PET-OMat-S (machine-learned potential) run on rhombohedral Nb2GaC (R3m) finished: unit-cell volume (hexagonal axes) = 176.1 Å³, number of formula units Z = 3
r²SCAN+rVV10 run on triclinic TaC2O6 (P1) finished: volume of the unit cell = 1033 Å³, number of formula units Z = 8, volume per atom = 14.35 Å³
DFT-r2SCAN run on SrCu2 (I41/amd) finished: cell volume V = 263.9 Å³, number of formula units Z = 4
WC run on tetragonal MgInBr2Cl (P4/mmm) finished: cell volume = 134.4 Å³, number of atoms in the cell = 5
DFT (LDA) run on tetragonal ScInN2 (P4/mmm) finished: volume of the conventional unit cell = 46.16 Å³, number of formula units Z = 1
DFT-PBE run on GdPdAl2 (Cmcm) finished: unit-cell volume = 311.4 Å³, number of formula units Z = 4
DFT-PBEsol run on trigonal Ru2RhAl3 (P-3m1) finished: cell volume = 78.78 Å³, number of formula units Z = 1
DFT-r2SCAN run on monoclinic Sr2IrTeO6 (C2/m) finished: cell volume V (Z = 2) = 264.4 Å³
DFT-PBEsol run on monoclinic Na2ThPbSeS3 (Pm) finished: unit cell volume = 201.4 Å³, number of atoms in the cell = 8, volume per atom = 25.18 Å³
rev-vdW-DF2 run on vulcanite CuTe (Pmmn) finished: volume of the conventional unit cell (4 atoms) = 90.69 Å³
DFT-r2SCAN run on orthorhombic ordered Sc0.75Al0.25N (Cmc21) finished: volume of the unit cell (96 atoms) = 1069 Å³
DFT-r2SCAN run on trigonal Cd3In3As2PSe3 (P3m1) finished: conventional cell volume (12 atoms) = 338.0 Å³, volume per atom = 28.17 Å³
HSE06+D3 run on orthorhombic BiScTe3 (Pnma) finished: cell volume (Z = 4) = 613.6 Å³
PET-OMat-S (machine-learned potential) run on Cu2GeS4 (I-42m) finished: unit-cell volume (Z = 2) = 280.6 Å³
rev-vdW-DF2 run on orthorhombic SbF3 (Ama2) finished: unit cell volume = 259.8 Å³, number of atoms in the cell = 16
DFT-r2SCAN run on HfPt2Al3 (Pmc21) finished: volume of the conventional unit cell = 200.0 Å³, number of formula units Z = 2
r²SCAN+U+rVV10 run on monoclinic Mn2O(SeO3)2 (Cm) finished: volume of the conventional unit cell (22 atoms) = 290.0 Å³
r²SCAN+U run on Ag2CoF6 (P42/mnm) finished: volume of the unit cell = 249.8 Å³, number of atoms in the cell = 18, volume per atom = 13.88 Å³
PBE+D3(BJ) run on trigonal WMo3S6Se2 (P3m1) finished: volume of the unit cell = 214.4 Å³, number of formula units Z = 1
DFT-r2SCAN run on Li2IrSn (F-43m) finished: unit cell volume (16 atoms) = 242.6 Å³
DFT-PBEsol run on orthorhombic SrHfO3 (Ima2) finished: cell volume (20 atoms) = 295.0 Å³
DFT-HSE06 run on TiNbRu3Ga (Amm2) finished: unit cell volume = 173.0 Å³, number of formula units Z = 2, volume per atom = 14.42 Å³
DFT-HSE06 run on cubic CuAg7P4 (P-43m) finished: volume of the unit cell (Z = 1) = 216.7 Å³
PET-OMat-S+D3(BJ) (machine-learned potential) run on monoclinic ordered Sn0.5Ge0.5S2 (P2/m) finished: unit cell volume (6 atoms) = 128.4 Å³, volume per atom = 21.40 Å³